First-principles data

Task: estimate the r2SCAN meta-GGA result for HfZrCo4Si2 (space group P-1).
Answer: net magnetic moment 0.00 μB per atom

Q: What does r2SCAN+U give for FeCaPoO₆ (space group P3̄1c, No. 163)?
A: The magnetisation is 0.39 T.

Task: estimate the r2SCAN+rVV10 with HSE06 band edges result for the point defect La_{Hg} in Zn₂HgSe₃ (space group Cc, No. 9) (in the growth that favours it most).
Answer: formation energy with Fermi level at valence band top (charge +1) 0.91 eV, formation energy with Fermi level at valence band top (charge 0) 2.33 eV and formation energy with Fermi level at valence band top (charge -1) 4.55 eV

Q: What does r2SCAN+rVV10 give for MnSiTe3 (space group R-3)?
A: The band centre from the Fermi level (filled shells, Te 5p) is -2.79 eV.

Q: What does MACE-MPA-0 (machine-learned potential) give for Pb2GaNbO6 (space group P4/mmm)?
A: The lowest optical phonon at the zone centre (negative if imaginary) is -131.1 cm⁻¹.

Task: estimate the DFT (PBEsol) result for Al₃RuRe₄ (space group P4/mmm, No. 123).
Answer: volume 13.9 Å³ per atom

Task: estimate the r2SCAN meta-GGA result for Ti4GeN2S (space group P-6m2).
Answer: absorption of a small sphere in water (400 to 700 nm) 19 μm²/μm³ and absorption of a small sphere in water (700 to 1350 nm) 5.2 μm²/μm³

Q: What does DD-RSH-CAM give for the point defect C_{P} in ordered Cd₀.₅Zn₀.₅SiP₂ (space group I4̄, No. 82)?
A: The transition level above valence band (+1/-1) is 0.18 eV and the transition level below conduction band (+1/-1) is 2.01 eV.

Q: What does DFT (PBEsol) give for LaNa₂O₆I (space group R3̄, No. 148) (-2% biaxial strain in the (11-20) plane)?
A: The calculated band gap is 2.65 eV.

Q: What does DFT (PBEsol) give for IrBiF₆ (space group R3̄, No. 148)?
A: The formation energy is -1.81 eV per atom.

Q: What does DFT-LDA give for Ga₂Al₂CaO₇ (space group P1̄, No. 2) (remark: doubtful: it includes the strain energy of another functional's geometry)?
A: The formation energy is -2.81 eV per atom.

Task: estimate the HSE06 hybrid DFT result for UNiCaS₃ (space group Cmcm, No. 63).
Answer: calculated band gap 1.12 eV

Task: estimate the r2SCAN+rVV10 result for the 119Sn Mössbauer spectrum of Rb4U3SnS12 (space group Im-3m).
Answer: isomer shift against CaSnO3 or SnO2 (Sn) 3.06 mm/s and quadrupole splitting (Sn) 0.00 mm/s

Task: estimate the r2SCAN+U result for CuCaGe₂O₆ (space group C2/c, No. 15).
Answer: formation energy -2.03 eV per atom

Q: What does r2SCAN meta-GGA give for Ca7Rh2Au2 (space group Imm2)?
A: The shear modulus is 19.8 GPa, the Young's modulus is 51.5 GPa, the Poisson ratio is 0.30, the density is 5.01 g/cm³, the hydrostatic bulk modulus is 43.1 GPa and the universal anisotropy index is 0.54.

Q: What does r2SCAN+rVV10 give for ScSrTlBr₆ (space group P3̄1c, No. 163)?
A: The quadrupole coupling size (Br) is 86.6 MHz and the highest NQR line (Br) is 47.2 MHz.